DFT results

Co<sub>4</sub>CuY (space group P-6m2, no. 187) was studied in DFT (r2SCAN), where its ρ equals 7.81 g/cm3, its E<sub>compound</sub> − E<sub>competing</sub> phases equals 73 meV/atom, its E<sub>coh</sub> equals 4.53 eV atom⁻¹ and its density of states at the Fermi level equals 0.81 per eV per atom. Within DFT (LDA), Sc2Se2Te (space group Immm) is found to have a Hill-averaged shear modulus G<sub>H</sub> of 32.48 GPa, a modulus of elasticity (Hill average) of 79.85 GPa, a Poisson's ratio from the Hill-averaged bulk and shear moduli of 0.229, a polycrystalline longitudinal sound velocity of 4.292 km s⁻¹ and a polycrystalline transverse sound velocity of 2.544 km s⁻¹. Electrons in the conduction band of PbTe (lead telluride) (space group P6<sub>3</sub>/mmc, no. 194) was studied in r²SCAN + spin-orbit coupling (remark: The undoped crystal's own electrons and holes change the coefficient by 10 μV/K or more up to 10¹⁹ per cm³ at 300 K, up to 10²⁰ at 600 K and up to 10²⁰ at 900 K, and the second set's often at heavier doping and lower temperature too. Those values, of which some even have their sign reversed, hang on the overlap, and on giving electrons and holes the same relaxation time. r2SCAN can close a real gap. HSE06 gives these bands no gap), where its thermopower S with 1e+18 carriers/cm³ at 600 K equals 6 μV K⁻¹, its thermopower S with 1e+19 carriers/cm³ at 600 K equals -1 μV K⁻¹, its thermopower S with 1e+20 carriers/cm³ at 600 K equals -53 μV K⁻¹ and its thermopower S with 1e+21 carriers/cm³ at 600 K equals -43 μV K⁻¹. Within DFT (LDA), Cu<sub>2</sub>ZnSnS<sub>4</sub> (CZTS) (space group Pmn2<sub>1</sub>, no. 31) (under biaxial strain of +2.4% in the (010) plane) (remark: doubtful: the gap is so narrow that the bands may be crossed or inverted) is found to have a calculated band gap of 0.03 eV. ordered Cd<sub>0.5</sub>Zn<sub>0.5</sub>Te (space group Cm, no. 8) was studied in r²SCAN+rVV10 and r²SCAN, where its maximum thickness-shear electromechanical coupling coefficient k² equals 0.2 %, its maximum effective transverse piezoelectric coefficient e<sub>31</sub>,f equals 0.08 C m⁻² and its maximum energy harvesting figure of merit equals 0.1 GPa. KLaS<sub>4</sub>Si (space group P2<sub>1</sub>, no. 4) was studied in r²SCAN and r²SCAN+rVV10 (remark: signs depend on the cell's orientation), where its linear electrooptic coefficient r12 (electronic only) equals 0.26 pm/V, its linear electrooptic coefficient r32 (electronic only) equals 0.23 pm/V, its linear electrooptic coefficient r61 (electronic only) equals 0.27 pm/V, its linear electrooptic coefficient r52 (electronic only) equals -0.01 pm/V, its linear electrooptic coefficient r22 (electronic only) equals -0.23 pm/V and its linear electrooptic coefficient r43 (electronic only) equals 0.19 pm/V. Within HSE06 + spin-orbit coupling, holes in TlC3H2S (space group P-1) is found to have a thermopower S with 1e+18 carriers/cm³ at 900 K of 742 μV K⁻¹, a thermopower S with 1e+19 carriers/cm³ at 900 K of 544 μV K⁻¹, a thermopower S with 1e+20 carriers/cm³ at 900 K of 346 μV K⁻¹ and a thermopower S with 1e+21 carriers/cm³ at 900 K of 145 μV K⁻¹. Pm-3m Pd3Sn(100) on C2/m Al2O3(100) was studied in r²SCAN+rVV10 (remark: this method failed a lab check: work of separation), where its ideal work of separation (W<sub>sep</sub>) equals 0.90 J m-2. AgBiF<sub>4</sub> (space group I4<sub>1</sub>/amd, no. 141) was studied in AK13, where its average high-frequency dielectric constant equals 2.878, its n<sub>∞</sub> (orientational average) equals 1.696 and its double refraction (n<sub>e</sub> − n<sub>o</sub>) equals 0.032. Within DFT (r2SCAN), Ca<sub>3</sub>CuSr (space group Pm-3m, no. 221) is found to have a reflectance at 450 nm of 63 %, a reflectance at 550 nm of 67 %, a reflectance at 633 nm of 69 % and a reflectance at 650 nm of 69 %. ordered In<sub>0.5</sub>Al<sub>0.5</sub>Se (space group I4/mcm, no. 140) (300 K) was studied in r²SCAN+rVV10, where its κ<sub>L</sub> ∥ a (within one 100 nm grain) equals 0.74 W/mK, its intragrain lattice thermal conductivity along b for a grain size of 100 nm equals 0.74 W/mK and its phonon thermal conductivity in the c direction inside one 100 nm grain equals 5.6 W/mK. the monoclinic magnesium tungstate(011) surface (O-terminated, with Mg beneath, from the bulk band edges) was studied in hybrid DFT (HSE06), where its surface EA equals 2.52 eV. Within r²SCANh, antifluorite sodium sulfide is found to have a calculated smallest direct gap of 3.65 eV. Within DFT (r2SCAN), GaNb<sub>5</sub>Si<sub>2</sub> (space group I4/mcm, no. 140) is found to have a bare Drude plasma energy of 2.70 eV, a minimum Drude plasma frequency over polarization directions of 2.61 eV, a ħω of the lowest plasmon of 19.64 eV, a solar absorptance α<sub>s</sub> (opaque) of 44 %, a T<sub>vis</sub> of a 10 nm film of 22 % and a width of the hyperbolic region of 0.00 eV. Within DFT (r2SCAN), CCaRu<sub>2</sub>Si (space group Cmcm, no. 63) is found to have an average interband contribution to Im(ε) in the 800–2500 nm range of 34. Within DFT (r2SCAN), BiAlCrO6 (space group P42nm) (at 600 K) is found to have a 50% quantile of the κ<sub>L</sub>-weighted phonon frequency distribution of 73 cm⁻¹ and a 90% quantile of the κ<sub>L</sub>-weighted phonon frequency distribution of 260 cm⁻¹. the NSc<sub>2</sub>Ti(103) surface (space group Immm, no. 71) was studied in r²SCAN+rVV10, where its surface energy σ equals 1.70 J m-2. Within r²SCAN with HSE06 band edges, a vacancy on the scandium sublattice (VSc) in ordered Sc<sub>0.125</sub>Ga<sub>0.875</sub>N (space group Cm, no. 8) is found to have a PL band width W(300 K) for hole capture by the -1 state of 0.36 eV. beta-platinum dioxide (space group Pnnm, no. 58) was studied in r²SCAN + spin-orbit coupling (remark: The undoped crystal's own electrons and holes change the coefficient by 10 μV/K or more up to 10¹⁸ per cm³ at 600 K and up to 10²⁰ at 900 K, and the second set's often at heavier doping and lower temperature too. Those values, of which some even have their sign reversed, hang on the gap, and on giving electrons and holes the same relaxation time. r2SCAN usually makes a gap too narrow. HSE06 gives these bands a gap of 2.04 eV), where its intrinsic S at T = 600 K (DOS scattering model) equals -120 μV K⁻¹ and its intrinsic S at T = 900 K (DOS scattering model) equals -234 μV K⁻¹. Ag<sub>2</sub>AuIn (space group I4/mmm, no. 139) was studied in DFT (r2SCAN), where its 11 component of the elastic stiffness tensor in Voigt notation equals 123 GPa, its 12 component of the elastic stiffness tensor in Voigt notation equals 111 GPa, its 13 component of the elastic stiffness tensor in Voigt notation equals 83.9 GPa, its 33 component of the elastic stiffness tensor in Voigt notation equals 121 GPa, its 44 component of the elastic stiffness tensor in Voigt notation equals 31.2 GPa and its 66 component of the elastic stiffness tensor in Voigt notation equals 48.5 GPa. Within DFT (r2SCAN), Pd<sub>6</sub>SnTa (space group P4/mmm, no. 123) is found to have an interband part of Im ε(ω) at a photon energy of 3 eV of 18 and an interband part of Im ε(ω) at a photon energy of 5 eV of 7.1. Nb4O9 (space group P4/m) was studied in DFT (r2SCAN), where its net magnetization equals 0.00 μB per atom. Al<sub>3</sub>NiSn<sub>2</sub>Y<sub>3</sub> (space group P-62m, no. 189) was studied in DFT (r2SCAN), where its calculated band gap equals 0.00 eV. Cs<sub>2</sub>I<sub>6</sub>O<sub>18</sub>Ti (space group R-3, no. 148) was studied in DFT (r2SCAN), where its electron DOS mass m<sub>de</sub> equals 9.5 m_e, its effective density of states for electrons at room temperature equals 7.3e+20 per cm³, its spacing of the two lowest CBs equals 0.00 eV, its hole mass equals 4.8 m_e, its hole DOS mass m<sub>dh</sub> equals 4.6 m_e and its effective density of states in the valence band at room temperature equals 2.5e+20 per cm³. Within r²SCAN+rVV10, LiNaPRb (space group R3m, no. 160) is found to have an E<sub>f</sub> of -0.48 eV atom⁻¹. HgSe (mercury selenide) (space group P6<sub>3</sub>/mmc, no. 194) was studied in DFT (r2SCAN), where its average DOS within approximately ±0.2 eV of the Fermi level equals 0.217 states/eV per atom and its average band velocity magnitude at E<sub>F</sub> equals 1.960 10⁵ m/s. the Al<sub>2</sub>La<sub>3</sub>Ni<sub>4</sub>(100) surface (space group C2/m, no. 12) (terminated by a half layer of La, with Ni beneath) was studied in DFT (r2SCAN), where its direction-averaged surface stress (tensile positive) equals 0.7 N/m. BaGa4Si3 (space group P4/mmm) (on the lattice of BaGa4Al3) was studied in vdW-DF-C09, where its average DOS within approximately ±0.2 eV of the Fermi level equals 0.350 states/eV per atom. Within DFT (r2SCAN), a disordered solid solution of GdLaSn<sub>2</sub>O<sub>7</sub> (space group Fd-3m, no. 227) is found to have a mixing energy of 1.4 meV/atom, an alloy interaction parameter of 0.030 eV per shared site, a net spin magnetic moment per atom of 0.00 μB per atom, a ρ of 7.20 g/cm3 and a relative excess volume V^E/V<sub>Vegard</sub> of 0.0 %. Within r²SCAN+rVV10, paired Mg-on-Te and Te-on-Mg antisites in Mg<sub>4</sub>SSe<sub>2</sub>Te (space group P-4m2, no. 115) (charge: 0) (remark: ends as another defect, in which an exchanged atom lies far from the site that it was given) is found to have an energy required to interchange two atoms on nearby lattice sites of 5.14 eV. Within hybrid DFT (HSE06), Cu<sub>2</sub>SbTe (space group Amm2, no. 38) is found to have a calculated band gap of 0.00 eV. CuFe<sub>2</sub>Rh (space group I4/mmm, no. 139) was studied in DFT (r2SCAN), where its reflectance at 450 nm equals 57 %, its reflectance at 550 nm equals 58 %, its reflectance at 633 nm equals 62 % and its reflectance at 650 nm equals 62 %.